Computed values

crystal; space group; method; result
Ru2PtAl3; Cmmm; DFT (r2SCAN); "unit cell volume (12 atoms) 161.7 Å³; volume per atom 13.47 Å³"
NaLi3Cl4; I-42m; r²SCANh; "conventional cell volume 358.6 Å³; number of formula units Z 2"
IrGa2; P-62m; DFT (PBEsol); "unit cell volume 132.2 Å³; number of atoms in the cell 9"
Nb4GaB2P; P-6m2; DFT (r2SCAN); "volume of the unit cell 117.4 Å³; number of atoms in the cell 8"
CdPbF6; R-3; DFT (PBEsol); "unit cell volume (hexagonal axes) 391.4 Å³; number of formula units Z 3"
ZnTi4N3; P63/mmc; DFT (r2SCAN); unit cell volume (16 atoms) 179.4 Å³
Na2CdGe2S6; Cc; LAK; "cell volume V 1086 Å³; number of atoms in the cell 44"
Ga5N2As3; Imm2; DFT (PBEsol); "cell volume 347.5 Å³; number of atoms in the cell 20; volume per atom 17.38 Å³"
Sn2BiNbO6; Amm2; r²SCAN+rVV10; "unit cell volume 323.0 Å³; number of atoms in the cell 20"
Nb2Ni; P4/nmm; DFT (PBEsol); "unit-cell volume 91.22 Å³; number of formula units Z 2"
BaMgO2; P4/nmm; DFT (PBEsol); cell volume (Z = 2) 119.4 Å³
Ni2Al3In; Pn-3m; DFT (r2SCAN); "conventional cell volume 193.7 Å³; number of formula units Z 2; volume per atom 16.14 Å³"
K3Np(PO4)2; P21/m; r²SCAN+U; "unit cell volume 404.0 Å³; number of formula units Z 2"
Li2CuP; P63/mmc; optB88-vdW; "volume of the conventional unit cell 109.6 Å³; number of formula units Z 2; volume per atom 13.70 Å³"
CsTi2ICl4; Cmmm; r²SCAN+U+rVV10; "unit cell volume 479.4 Å³; number of atoms in the cell 16"
SiGe; P63/mmc; WC; "unit-cell volume 71.06 Å³; number of formula units Z 2"